compound & symmetry & theory & result \\
\hline
Sn3Si3C2 & P3m1 & DFT (PBEsol) & cell volume V (8 atoms) 140.1 Å³ \\
Y2Pt4AuGe3 & P-4m2 & DFT (r2SCAN) & conventional cell volume (Z = 1) 186.2 Å³ \\
S1 Se2 Zn3 & I$\bar{4}$m2 & PBEsol+D3(BJ) & cell volume (Z = 2) 247.8 Å³; volume per atom 20.65 Å³ \\
Hf3 In1 & Pm$\bar{3}$m & DFT (r2SCAN) & unit cell volume 85.96 Å³; number of formula units Z 1 \\
LaYO2F2 & P4mm & r2SCAN+D3(BJ) & conventional cell volume 87.64 Å³; number of atoms in the cell 6 \\
Al1 La2 O6 Y1 & P3m1 & DFT (PBE) & unit-cell volume 140.7 Å³; number of atoms in the cell 10; volume per atom 14.07 Å³ \\
Cd4 S3 Te2 Zn1 & R3m & HISS+SOC & cell volume (hexagonal axes, 30 atoms) 825.2 Å³ \\
Ge1 Ru2 Si1 & Fm$\bar{3}$m & optPBE-vdW & volume of the conventional unit cell (16 atoms) 216.4 Å³ \\
zirconium orthogermanate & C2/m & hybrid DFT (HSE06) & cell volume (24 atoms) 310.7 Å³; volume per atom 12.95 Å³ \\
Ge9 Sn1 & R3m & DFT (PBE) & volume of the unit cell (hexagonal axes) 761.3 Å³; number of atoms in the cell 30; volume per atom 25.38 Å³ \\
Fr1 Sb1 Sr1 & P4/nmm & r2SCAN+rVV10 & conventional cell volume (Z = 2) 287.9 Å³ \\
As1 W1 & Pnma & MS-PBEl & cell volume (8 atoms) 128.4 Å³ \\
Ga4BiSb3 & I4mm & DFT (LDA) & cell volume 394.0 Å³; number of formula units Z 2; volume per atom 24.63 Å³ \\
Co3 Ni1 Si8 & Pm$\bar{3}$m & PET-MAD-S 1.6 (machine-learned potential) & volume of the unit cell (Z = 1) 150.5 Å³ \\
Ca3 Cd1 O4 & Cmmm & r2SCAN+D3(BJ)-ATM & unit cell volume (Z = 2) 214.6 Å³ \\
As2 Ba2 Cd1 F2 Zn1 & P$\bar{4}$m2 & DFT (r2SCAN) & cell volume 180.2 Å³; number of formula units Z 1 \\
C1 Ge3 & R3m & GFN1-xTB (tight binding) & unit-cell volume (hexagonal axes, 12 atoms) 223.3 Å³ \\
NiFe2O4 & Pmma & r2SCAN+U & conventional cell volume (14 atoms) 148.1 Å³; volume per atom 10.58 Å³ \\
tetragonal lead(II) titanate & P4mm & DFT (PBE) & unit cell volume 70.27 Å³; number of atoms in the cell 5 \\
C2 Co1 Fe1 Lu2 & Pmmm & PET-OMat-S (machine-learned potential) & cell volume 86.02 Å³; number of formula units Z 1 \\
BeCdO2 & P3m1 & SevenNet-0 (machine-learned potential) & cell volume V 45.43 Å³; number of formula units Z 1 \\
β-uranium disilicide & - & DFT (r2SCAN) & unit cell volume 55.71 Å³; number of atoms in the cell 3 \\
Ba1 Ca1 Hf2 O6 & P4/mmm & DFT (PBEsol) & conventional cell volume 139.5 Å³; number of formula units Z 1; volume per atom 13.95 Å³ \\
Cu4 Er3 Si4 & Immm & DFT (r2SCAN) & unit cell volume 357.7 Å³; number of formula units Z 2 \\
Co1 Ga1 Hf1 Ni1 & F$\bar{4}$3m & PET-OMat-S (machine-learned potential) & conventional cell volume (16 atoms) 221.8 Å³ \\
Cs1 Rh1 Se2 & P$\bar{3}$m1 & DFT (PBEsol) & unit cell volume 99.70 Å³; number of atoms in the cell 4; volume per atom 24.93 Å³ \\
In1 La1 S2 & R$\bar{3}$m & DFT (r2SCAN) & conventional cell volume (hexagonal axes) 348.2 Å³; number of atoms in the cell 12 \\
Ba2 Mn1 O6 Ta1 & I4/mmm & r2SCAN+U & cell volume 269.4 Å³; number of atoms in the cell 20 \\
BaLaTe2 & P63/mmc & DFT (PBE) & unit-cell volume 306.2 Å³; number of atoms in the cell 8; volume per atom 38.27 Å³ \\
O1 S1 Sn1 & P4/nmm & PBE+D3(BJ) & unit cell volume (Z = 2) 94.03 Å³ \\
Cu3Au4Al & I4/mmm & DFT (r2SCAN) & volume of the unit cell 237.0 Å³; number of formula units Z 2 \\
Mg4IrCuIn2 & P-6m2 & r2SCAN+rVV10 & unit cell volume (Z = 1) 153.2 Å³ \\